Computed values

Task: estimate the hybrid DFT (HSE06) result for La3Mo2WN6 [C2/m].
Answer: volume of the unit cell 340.7 Å³ and number of atoms in the cell 24

Task: estimate the MEAM (force field) result for body-centered cubic niobium.
Answer: unit cell volume (2 atoms) 36.02 Å³